Calculated properties

Y₂MnFeO₆ [P2₁/c]
functional: DFT (r2SCAN)
cell volume: 223.8 Å³
number of formula units Z: 2
volume per atom: 11.19 Å³

Fe2Pd6Au [Fmmm]
functional: MACE-MPA-0 (machine-learned potential)
unit cell volume: 543.7 Å³
number of atoms in the cell: 36

Dy₂ScNbO₇ [Imma]
functional: DFT (r2SCAN)
unit cell volume (44 atoms): 550.9 Å³
volume per atom: 12.52 Å³

Co4SbAs3S4 [P1]
functional: r2SCAN+rVV10
unit-cell volume: 177.2 Å³
number of formula units Z: 1

InGaAl₆P₈ [Cm]
functional: SevenNet-l3i5+D3(BJ) (machine-learned potential)
unit cell volume: 666.2 Å³
number of formula units Z: 2

Na₄HF₃ [Pm3̄m]
functional: DFT-PBEsol
cell volume (8 atoms): 101.1 Å³
volume per atom: 12.64 Å³

V₅GaC₂ [Immm]
functional: r2SCANh
unit cell volume (Z = 2): 179.2 Å³

KFeSe₂ [C2/c]
functional: DFT-PBEsol
cell volume V (16 atoms): 410.5 Å³

MgZn2CdTe4 [Pm]
functional: DFT-PBEsol
unit cell volume: 246.0 Å³
number of formula units Z: 1
volume per atom: 30.75 Å³

CdZn₄S₂Se₃ [Imm2]
functional: PBEsol+D3(BJ)
unit cell volume (20 atoms): 428.9 Å³

SrLaRu4As4 [Cmmm]
functional: DFT (r2SCAN)
unit cell volume: 388.8 Å³
number of formula units Z: 2

GdTi₂O₅ [Pbam]
functional: r2SCAN+U
unit cell volume (Z = 4): 383.0 Å³
volume per atom: 11.97 Å³

cooperite (platinous sulfide)
functional: SCAN
cell volume (4 atoms): 73.40 Å³

Pt2Cu3 [P-3m1]
functional: PET-OMAD-S (machine-learned potential)
unit cell volume (5 atoms): 73.97 Å³

Fe₉Se₂S₆ [I4/mmm]
functional: SevenNet-l3i5 (machine-learned potential)
unit cell volume: 491.9 Å³
number of formula units Z: 2
volume per atom: 14.47 Å³

KLa₂NbO₆ [C2/m]
functional: hybrid DFT (HSE06)
unit cell volume (Z = 4): 630.0 Å³

Ti4PtNi3Si4 [Pm]
functional: DFT (r2SCAN)
unit-cell volume: 161.0 Å³
number of atoms in the cell: 12

CrWFe10 [Cm]
functional: DFT-PBEsol
volume of the unit cell (Z = 2): 251.4 Å³
volume per atom: 10.47 Å³

In₃GaAs₂Bi₂ [Pmm2]
functional: r2SCAN+D4
cell volume V: 250.4 Å³
number of atoms in the cell: 8

AuAl [P2₁/m]
functional: HISS
conventional cell volume: 135.4 Å³
number of atoms in the cell: 8

YMoSe₃ [P3m1]
functional: DFT (LDA)
cell volume (Z = 1): 126.3 Å³

C15 ZrV2 [Fd-3m]
functional: DFT-PBEsol
unit cell volume (24 atoms): 381.7 Å³
volume per atom: 15.90 Å³

Zn₄S₃Te [R3m]
functional: PET-OMAD-S (machine-learned potential)
unit cell volume (hexagonal axes): 510.1 Å³
number of formula units Z: 3

lithium metatantalate [Amm2]
functional: DFT (r2SCAN)
unit cell volume: 122.5 Å³
number of formula units Z: 2

HfNbVTiO₈ [Pmmm]
functional: DFT-PBEsol
volume of the conventional unit cell (Z = 1): 132.9 Å³
volume per atom: 11.07 Å³

L12 MnZn₃
functional: DFT (r2SCAN)
unit-cell volume (Z = 1): 55.28 Å³
volume per atom: 13.82 Å³

SmThN2 [R-3m]
functional: DFT (r2SCAN)
conventional cell volume (hexagonal axes, 12 atoms): 201.5 Å³

La₂Ag₂ZnHgGa₄ [C222]
functional: r2SCAN+SOC
volume of the conventional unit cell: 418.6 Å³
number of formula units Z: 2
volume per atom: 20.93 Å³

CaHfN₂ [I4₁/amd]
functional: PET-OMat-S (machine-learned potential)
unit-cell volume: 208.5 Å³
number of atoms in the cell: 16

InGa3As3N [Pm]
functional: r2SCAN+rVV10
unit cell volume (8 atoms): 163.7 Å³

NbFeIrNi [P2/m]
functional: hybrid DFT (HSE06)
volume of the unit cell (4 atoms): 54.29 Å³

Sc2Ga2P2SbAs [Pmm2]
functional: DFT-PBE
cell volume V: 211.3 Å³
number of formula units Z: 1
volume per atom: 26.41 Å³